Simulation summary

Within r²SCAN+rVV10 and r²SCAN, MgAl2Te2Se2 (space group C2, no. 5) is found to have an electron polaron coupling constant α of 0.593, an electron polaron binding energy of 23 meV, an electron polaron mass of 0.38 mₑ and an average longitudinal optical (LO) phonon energy of 38 meV.
scheelite-type CaZnF4 was studied in r2SCAN meta-GGA, where its electron polaron coupling constant α equals 5.19, its electron polaron binding energy equals 228 meV, its electron polaron mass equals 2.5 mₑ and its average longitudinal optical (LO) phonon energy equals 41 meV.
SrLu2O4 (space group Fd-3m) was studied in r2SCAN meta-GGA, where its electron polaron coupling constant α equals 1.92, its electron polaron binding energy equals 125 meV, its electron polaron mass equals 0.59 mₑ, its dimensionless Fröhlich hole–phonon coupling constant equals 4.38, its hole-polaron binding energy Eb equals 297 meV and its effective mass of the hole polaron equals 6.3 mₑ.
Within r²SCAN+rVV10 and r²SCAN, MgBeTe2 (space group Pmn2_1, no. 31) is found to have an electron polaron coupling constant α of 0.485, an electron polaron binding energy of 21 meV, an electron polaron mass of 0.40 mₑ, a dimensionless Fröhlich hole–phonon coupling constant of 0.639, a hole-polaron binding energy Eb of 28 meV and an average longitudinal optical (LO) phonon energy of 43 meV.
Within r²SCAN+rVV10 and r²SCAN, TlBiTe2 (space group R-3m) is found to have an electron polaron coupling constant α of 0.360, an electron polaron binding energy of 5.1 meV, an electron polaron mass of 0.13 mₑ and an average longitudinal optical (LO) phonon energy of 14 meV.
Sn3As4 (space group P-43m, no. 215) was studied in r²SCAN+rVV10 and r²SCAN, where its electron polaron coupling constant α equals 0.089, its electron polaron binding energy equals 2.2 meV, its electron polaron mass equals 0.23 mₑ, its dimensionless Fröhlich hole–phonon coupling constant equals 0.127, its hole-polaron binding energy Eb equals 3.2 meV and its effective mass of the hole polaron equals 0.41 mₑ.
Within r²SCAN+rVV10 and r²SCAN, ZrGeTe4 (space group Cmc2_1, no. 36) is found to have an electron polaron coupling constant α of 0.238, an electron polaron binding energy of 3.9 meV, an electron polaron mass of 0.37 mₑ, a dimensionless Fröhlich hole–phonon coupling constant of 0.276, a hole-polaron binding energy Eb of 4.6 meV and an effective mass of the hole polaron of 0.41 mₑ.
MgCd2ZnSe4 (space group I-4, no. 82) was studied in r²SCAN+rVV10 and r²SCAN, where its electron polaron coupling constant α equals 0.495, its electron polaron binding energy equals 14 meV, its electron polaron mass equals 0.15 mₑ, its dimensionless Fröhlich hole–phonon coupling constant equals 1.17, its hole-polaron binding energy Eb equals 34 meV and its effective mass of the hole polaron equals 1.0 mₑ.